Computed values

Within r2SCAN, Pt3SrO6 (space group Cmmm) is found to have a lowest zone-center optical phonon frequency (negative if imaginary) of 104.6 cm^-1, an average linear CTE at 300 K of 4.832 ×10⁻⁶ K⁻¹, a mode-averaged Grüneisen parameter at T = 300 K of 1.141, a C_p at 300 K of 189.1 J/(mol K) and a standard entropy at 298.15 K of 194.9 J/(mol K).
SnAg2Mg (space group P4/mmm) was studied in PBEsol, where its lowest zone-center optical phonon frequency (negative if imaginary) equals 76.46 cm^-1, its average linear CTE at 300 K equals 22.32 ×10⁻⁶ K⁻¹, its mode-averaged Grüneisen parameter at T = 300 K equals 2.508, its C_p at 300 K equals 102.40 J/(mol K) and its standard entropy at 298.15 K equals 173.32 J/(mol K).
Within PBEsol, MgCu2SnTe4 (space group I-42m) is found to have a lowest zone-center optical phonon frequency (negative if imaginary) of 43.79 cm^-1, an average linear CTE at 300 K of 6.493 ×10⁻⁶ K⁻¹, a mode-averaged Grüneisen parameter at T = 300 K of 0.711, a C_p at 300 K of 192.56 J/(mol K) and a standard entropy at 298.15 K of 335.60 J/(mol K).
Within PBEsol, PtSe2 (space group Fd-3m) is found to have a lowest zone-center optical phonon frequency (negative if imaginary) of 66.87 cm^-1, an average linear CTE at 300 K of 3.559 ×10⁻⁶ K⁻¹, a mode-averaged Grüneisen parameter at T = 300 K of 0.279, a C_p at 300 K of 70.71 J/(mol K) and a standard entropy at 298.15 K of 102.63 J/(mol K). In experiments on PtSe2 (Cd(OH)2 type, P-3m1), the linear thermal expansion coefficient is 5.7 10⁻⁶/K (powder, along a, 293 to 1219 K, high-temperature X-ray diffraction).
RbI (space group P6_3/mmc) was studied in PET-OMAD-S (machine-learned potential), where its lowest zone-center optical phonon frequency (negative if imaginary) equals 44.86 cm^-1, its average linear CTE at 300 K equals 43.30 ×10⁻⁶ K⁻¹, its CTE perpendicular to c at 300 K equals 67.12 ×10⁻⁶ K⁻¹, its linear thermal expansion coefficient parallel to the c axis at 300 K equals -4.337 ×10⁻⁶ K⁻¹, its mode-averaged Grüneisen parameter at T = 300 K equals 1.630 and its C_p at 300 K equals 52.72 J/(mol K). Experimentally, RbI (Fm-3m) has a Grüneisen parameter of 1.5 (expansion) and a heat capacity of 53 J/(mol K). Experimentally, RbI (NaCl structure, Fm-3m) has a linear thermal expansion coefficient of 38.8 10⁻⁶/K (300 K, X-ray). Experimentally, RbI (NaCl type, Fm-3m) has a linear thermal expansion coefficient of 43 10⁻⁶/K. Experimentally, RbI (rocksalt, Fm-3m) has a linear thermal expansion coefficient of 39 10⁻⁶/K (293 K).
CuNbAl2 (space group P4/mmm) was studied in PBEsol, where its lowest zone-center optical phonon frequency (negative if imaginary) equals 143.2 cm^-1, its average linear CTE at 300 K equals 9.546 ×10⁻⁶ K⁻¹, its mode-averaged Grüneisen parameter at T = 300 K equals 1.643, its C_p at 300 K equals 91.40 J/(mol K) and its standard entropy at 298.15 K equals 104.60 J/(mol K).
B5N3P2 (space group Imm2) was studied in PET-OMAD-S (machine-learned potential), where its lowest zone-center optical phonon frequency (negative if imaginary) equals 250.0 cm^-1, its average linear CTE at 300 K equals 2.621 ×10⁻⁶ K⁻¹, its mode-averaged Grüneisen parameter at T = 300 K equals 0.763, its C_p at 300 K equals 120.0 J/(mol K) and its standard entropy at 298.15 K equals 68.97 J/(mol K).
TaCo2Al (space group P4/mmm) was studied in r2SCAN, where its lowest zone-center optical phonon frequency (negative if imaginary) equals 144.0 cm^-1, its average linear CTE at 300 K equals 8.261 ×10⁻⁶ K⁻¹, its mode-averaged Grüneisen parameter at T = 300 K equals 1.791, its C_p at 300 K equals 92.72 J/(mol K) and its standard entropy at 298.15 K equals 110.20 J/(mol K).
Within r2SCAN, Cu2YMg (space group P6_3/mmc) is found to have a lowest zone-center optical phonon frequency (negative if imaginary) of 83.37 cm^-1, an average linear CTE at 300 K of 15.01 ×10⁻⁶ K⁻¹, a mode-averaged Grüneisen parameter at T = 300 K of 1.588, a C_p at 300 K of 99.00 J/(mol K) and a standard entropy at 298.15 K of 146.96 J/(mol K).
Within PET-OMAD-S (machine-learned potential), CoAl3 (space group Cmcm) is found to have a lowest zone-center optical phonon frequency (negative if imaginary) of 151.8 cm^-1, an average linear CTE at 300 K of 11.64 ×10⁻⁶ K⁻¹, a mode-averaged Grüneisen parameter at T = 300 K of 1.632, a C_p at 300 K of 89.76 J/(mol K) and a standard entropy at 298.15 K of 99.16 J/(mol K).
Within PBEsol, PdMoTi2 (space group Fm-3m) is found to have a lowest zone-center optical phonon frequency (negative if imaginary) of 197.2 cm^-1, an average linear CTE at 300 K of 7.804 ×10⁻⁶ K⁻¹, a mode-averaged Grüneisen parameter at T = 300 K of 1.708, a C_p at 300 K of 94.84 J/(mol K) and a standard entropy at 298.15 K of 115.20 J/(mol K).
Within PBEsol, RuRhPt2 (space group P4/mmm) is found to have a lowest zone-center optical phonon frequency (negative if imaginary) of 131.3 cm^-1, an average linear CTE at 300 K of 7.826 ×10⁻⁶ K⁻¹, a mode-averaged Grüneisen parameter at T = 300 K of 2.476, a C_p at 300 K of 101.00 J/(mol K) and a standard entropy at 298.15 K of 140.60 J/(mol K).
Within r2SCAN, CdAsP (space group I2_12_12_1) is found to have a lowest zone-center optical phonon frequency (negative if imaginary) of 58.64 cm^-1, an average linear CTE at 300 K of 8.421 ×10⁻⁶ K⁻¹, a mode-averaged Grüneisen parameter at T = 300 K of 0.737, a C_p at 300 K of 69.21 J/(mol K) and a standard entropy at 298.15 K of 103.32 J/(mol K).
Within PET-OMAD-S (machine-learned potential), InPd2Au (space group P4/mmm) is found to have a lowest zone-center optical phonon frequency (negative if imaginary) of 94.14 cm^-1, an average linear CTE at 300 K of 17.53 ×10⁻⁶ K⁻¹, a mode-averaged Grüneisen parameter at T = 300 K of 3.284, a C_p at 300 K of 101.84 J/(mol K) and a standard entropy at 298.15 K of 162.24 J/(mol K).
Within PET-OMAD-S (machine-learned potential), Ga2SSe2 (space group Imm2) is found to have a lowest zone-center optical phonon frequency (negative if imaginary) of 67.00 cm^-1, an average linear CTE at 300 K of 5.293 ×10⁻⁶ K⁻¹, a mode-averaged Grüneisen parameter at T = 300 K of 0.280, a C_p at 300 K of 116.10 J/(mol K) and a standard entropy at 298.15 K of 174.50 J/(mol K).
Rh2MoW (space group P4/mmm) was studied in PET-OMAD-S (machine-learned potential), where its lowest zone-center optical phonon frequency (negative if imaginary) equals 117.6 cm^-1, its average linear CTE at 300 K equals 9.679 ×10⁻⁶ K⁻¹, its CTE perpendicular to c at 300 K equals 9.849 ×10⁻⁶ K⁻¹, its linear thermal expansion coefficient parallel to the c axis at 300 K equals 9.338 ×10⁻⁶ K⁻¹, its mode-averaged Grüneisen parameter at T = 300 K equals 2.804 and its C_p at 300 K equals 97.20 J/(mol K).
Sc2InN3 (space group P2/m) was studied in PBEsol, where its lowest zone-center optical phonon frequency (negative if imaginary) equals 119.3 cm^-1, its average linear CTE at 300 K equals 8.929 ×10⁻⁶ K⁻¹, its mode-averaged Grüneisen parameter at T = 300 K equals 1.907, its C_p at 300 K equals 120.90 J/(mol K) and its standard entropy at 298.15 K equals 114.06 J/(mol K).
Within PBEsol, RuAl7 (space group P4/mmm) is found to have a lowest zone-center optical phonon frequency (negative if imaginary) of 91.82 cm^-1, an average linear CTE at 300 K of 15.50 ×10⁻⁶ K⁻¹, a mode-averaged Grüneisen parameter at T = 300 K of 2.095, a C_p at 300 K of 187.04 J/(mol K) and a standard entropy at 298.15 K of 216.08 J/(mol K).
Within PBEsol, NbAlBa2O6 (space group P4/mmm) is found to have a lowest zone-center optical phonon frequency (negative if imaginary) of 59.15 cm^-1, an average linear CTE at 300 K of 10.95 ×10⁻⁶ K⁻¹, a mode-averaged Grüneisen parameter at T = 300 K of 2.089, a C_p at 300 K of 205.7 J/(mol K) and a standard entropy at 298.15 K of 214.4 J/(mol K).
Within PET-OMAD-S (machine-learned potential), GeSi5 (space group Cmc21) is found to have a lowest zone-center optical phonon frequency (negative if imaginary) of 47.47 cm^-1, an average linear CTE at 300 K of 2.097 ×10⁻⁶ K⁻¹, a mode-averaged Grüneisen parameter at T = 300 K of 0.298, a C_p at 300 K of 124.20 J/(mol K) and a standard entropy at 298.15 K of 139.02 J/(mol K).
Within r2SCAN, AgPdMg2 (space group Fm-3m) is found to have a lowest zone-center optical phonon frequency (negative if imaginary) of 95.37 cm^-1, an average linear CTE at 300 K of 17.72 ×10⁻⁶ K⁻¹, a mode-averaged Grüneisen parameter at T = 300 K of 1.978, a C_p at 300 K of 97.64 J/(mol K) and a standard entropy at 298.15 K of 142.92 J/(mol K).
Within PET-OMAD-S (machine-learned potential), BaH2 (space group Pnma) is found to have a lowest zone-center optical phonon frequency (negative if imaginary) of 57.64 cm^-1, an average linear CTE at 300 K of 17.89 ×10⁻⁶ K⁻¹, a mode-averaged Grüneisen parameter at T = 300 K of 1.047, a C_p at 300 K of 47.07 J/(mol K) and a standard entropy at 298.15 K of 58.74 J/(mol K). Measurements on BaH2 (Pnma) find a heat capacity of 46 J/(mol K) (298 K) and a standard entropy of 63 J/(mol K) (orthorhombic).
Within r2SCAN, AlCuNiNb (space group F-43m) is found to have a lowest zone-center optical phonon frequency (negative if imaginary) of 140.0 cm^-1, an average linear CTE at 300 K of 9.977 ×10⁻⁶ K⁻¹, a mode-averaged Grüneisen parameter at T = 300 K of 1.892, a C_p at 300 K of 95.64 J/(mol K) and a standard entropy at 298.15 K of 131.20 J/(mol K).
Within PBEsol, GaPtGe (space group F-43m) is found to have a lowest zone-center optical phonon frequency (negative if imaginary) of 162.4 cm^-1, an average linear CTE at 300 K of 10.26 ×10⁻⁶ K⁻¹, a mode-averaged Grüneisen parameter at T = 300 K of 1.772, a C_p at 300 K of 73.71 J/(mol K) and a standard entropy at 298.15 K of 114.69 J/(mol K).